## cubic ScNiSn intermetallic (F-43m, cubic)
PET-OMat-S (machine-learned potential) results
speed of sound (longitudinal, polycrystalline): 4.537 km s⁻¹
polycrystalline transverse sound velocity: 2.055 km s⁻¹
Debye temperature from elastic constants: 256.1 K

## ZrCo2In (Fm-3m)
PET-OMat-S (machine-learned potential) results
speed of sound (longitudinal, polycrystalline): 5.237 km s⁻¹
polycrystalline transverse sound velocity: 2.906 km s⁻¹
Debye temperature from elastic constants: 386.6 K

## cubic vanadium rhodium silicide (V6RhSi) (Pm-3, cubic)
PET-OMat-S (machine-learned potential) results
speed of sound (longitudinal, polycrystalline): 6.825 km s⁻¹
polycrystalline transverse sound velocity: 3.646 km s⁻¹
Debye temperature from elastic constants: 512.0 K

## orthorhombic Cr2Ti2CN (Imma, orthorhombic)
HSE06 results
speed of sound (longitudinal, polycrystalline): 9.284 km s⁻¹
polycrystalline transverse sound velocity: 5.473 km s⁻¹
Debye temperature from elastic constants: 828.6 K

## tetragonal gallium aluminum arsenide (Ga4AlAs5) (I-4, tetragonal)
PBEsol results
speed of sound (longitudinal, polycrystalline): 5.040 km s⁻¹
polycrystalline transverse sound velocity: 2.918 km s⁻¹
Debye temperature from elastic constants: 340.5 K

## monoclinic InAl5NP3As2 (Pm, monoclinic)
r2SCAN results
speed of sound (longitudinal, polycrystalline): 6.404 km s⁻¹
polycrystalline transverse sound velocity: 3.462 km s⁻¹
Debye temperature from elastic constants: 423.1 K

## tetragonal MnPdNi2 intermetallic (P4/mmm, tetragonal)
PBEsol results
speed of sound (longitudinal, polycrystalline): 5.759 km s⁻¹
polycrystalline transverse sound velocity: 3.153 km s⁻¹
Debye temperature from elastic constants: 457.2 K

## tetragonal MnRu2Co intermetallic (I4/mmm, tetragonal)
PBEsol results
remark: not the ground state
speed of sound (longitudinal, polycrystalline): 6.848 km s⁻¹
polycrystalline transverse sound velocity: 3.972 km s⁻¹
Debye temperature from elastic constants: 574.6 K

## cubic lutetium zirconium sulfide (Lu2Zr2S7) (Fd-3m, cubic), cell parameters taken from La2Zr2S7
SevenNet-0 (machine-learned potential) results
speed of sound (longitudinal, polycrystalline): 4.259 km s⁻¹
polycrystalline transverse sound velocity: 2.089 km s⁻¹
Debye temperature from elastic constants: 238.7 K